r2SCAN+rVV10 and r2SCAN gives Ga2AlAsTe3 [Cm] a mean ε$_∞$ of 9.80.

r²SCAN predicts that Fe$_8$Hf$_2$TaZr [#156] has a formation enthalpy of -0.18 eV atom⁻¹.

HSE gives LaNiRuSi2 [I-4m2] (on the lattice of LaNiRuGe2) a lowest q = 0 optical phonon frequency ν$_{opt}$ (minus sign if imaginary) of 122.3 cm-1.

r²SCAN gives CuTiF$_6$ (copper(II) hexafluorotitanate) [#2] a splitting between the top valence band and the next same-spin band of 0.81 eV.

r²SCAN gives Mg$_{15}$Si [#187] a volume of 21.8 Å3/atom.

Boltzmann equation in r2SCAN gives FHfN [#14] a coherence fraction κ$_C$/(κ$_P$ + κ$_C$) at 300 K from r2SCAN BTE calculations of 7.24 %, a κ$_{ph}$ anisotropy ratio (max/min, 300 K, r2SCAN-BTE) of 2.31, a lowest principal lattice thermal conductivity at 300 K from the phonon Boltzmann equation with r2SCAN force constants of 3.55 W/m-K, a r2SCAN BTE mode-averaged phonon linewidth normalized by frequency at 300 K of 2.54 %, a r2SCAN BTE lattice thermal conductivity at 300 K, averaged over x, y and z of 6.09 W/m-K and a direction-averaged κ$_L$ (r2SCAN, 300 K, 20 nm grains) of 3.92 W/m-K.

r2SCAN shifted to the HSE06 gap predicts that B$_2$MgO$_6$Ra$_2$ [#166] has a n(0) of 1.80, a clamped-ion dielectric permittivity ε(∞) of 3.23, a RI at 589 nm of 1.82, a Δn (long-wavelength limit) of 0.067, an optical anisotropy Δn (589 nm) of 0.070 and a V-number of 62.

r2SCAN+rVV10 predicts that Nb$_2$B$_3$(010) (Cmcm) on HfZrO$_4$(001) (P-1) [baddeleyite (001)] (remark: this method failed a lab check: work of separation) has a work of separation per unit area of 2.43 J m⁻².

r²SCAN predicts that Cs$_2$CrO$_4$ (caesium chromate) [#62] has a hole effective mass along a of 5.0 m₀ and an effective hole mass parallel to b of 12 m₀.

r2SCAN+rVV10 gives S$_6$ScTl$_3$Y$_2$ [#12] an electron effective mass at 7° from c* of 0.79 m₀, an electron effective mass at 7° from the a axis of 1.0 m₀ and a m$_e$*[010] of 1.1 m₀.

HSE gives the Si 2p3/2 core level of Bi2SiO5 [Cmc21] a binding energy relative to the valence band maximum of 99.26 eV.

mBEEF predicts that Rb2ZrClI4Br [I4mm] (remark: doubtful: the cell and its end members may not have kept one structure) has a mixing energy relative to Rb$_2$ZrClBr$_5$ and Rb$_2$ZrClI$_5$ in the I4mm structure of -4.109 meV atom⁻¹.